First-principles data

[WC] Y3IrNi2Al3 (P-62m): computed VBM–CBM gap = 0.00 eV
[B3LYP] KIn3Sb2Te2 (P-4m2): computed VBM–CBM gap = 1.09 eV
[r2SCAN+U] PaV3O6 (R3): computed VBM–CBM gap = 0.63 eV
[HSE06 hybrid DFT] K3AgO2 (Pnnm): computed VBM–CBM gap = 3.06 eV
[HSE06 hybrid DFT] RbLuGeS3 (P21/m): computed VBM–CBM gap = 1.76 eV
[HSE06 hybrid DFT] BaYF5 (P21/m): computed VBM–CBM gap = 8.84 eV
[GW (G0W0 from r2SCAN)] beta-yttrium disilicate: computed VBM–CBM gap = 7.64 eV
[HSE06 hybrid DFT] SrGa2Al4 (Cmmm): computed VBM–CBM gap = 0.00 eV
[HSE06 hybrid DFT] Sc2HI3 (C2/m): computed VBM–CBM gap = 0.00 eV
[r2SCAN meta-GGA] Fe6PtNi (Fm-3m): computed VBM–CBM gap = 0.00 eV
[HSE06 hybrid DFT] Hf2Ta2HgSi (F222): computed VBM–CBM gap = 0.00 eV
[BLYP] NaCaIrH6 (P4/nmm), biaxially strained by +1.6% in the (001) plane, cell otherwise fixed: computed VBM–CBM gap = 3.43 eV
[HSE06 hybrid DFT] BaScGeF (P4/nmm): computed VBM–CBM gap = 1.40 eV
[r2SCAN meta-GGA] Ba2Cu2Se3 (P21/m): computed VBM–CBM gap = 1.10 eV
[HSE06 hybrid DFT] Li2MnSiSe4 (I-42m), +1.5% biaxial strain in the (001) plane: computed VBM–CBM gap = 3.06 eV
[r2SCAN meta-GGA] Nb5In (P4/mmm): computed VBM–CBM gap = 0.00 eV
[HSE06 hybrid DFT] Pb3ZnSnS5 (R3m), same cell size and shape as Pb3CdSnS5: computed VBM–CBM gap = 0.99 eV
[HSE06 hybrid DFT] NaDyS2 (R-3m) (remark: 4f levels left out): computed VBM–CBM gap = 3.16 eV
[r2SCAN meta-GGA] HfCrMn (Pm): computed VBM–CBM gap = 0.00 eV
[DD-r2SCANH with spin-orbit coupling] GaSiSe (R-3m): computed VBM–CBM gap = 1.78 eV
[SCAN0] ordered Zn0.5Mg0.5S0.25Se0.75 (P3m1): computed VBM–CBM gap = 3.77 eV
[HSE06 hybrid DFT] HfTi2O6 (C2/m): computed VBM–CBM gap = 4.70 eV
[HSE06 hybrid DFT] Ag4CdSi2S7 (Cc): computed VBM–CBM gap = 2.38 eV
[r2SCAN meta-GGA] Hf3Ru4In (R-3m): computed VBM–CBM gap = 0.00 eV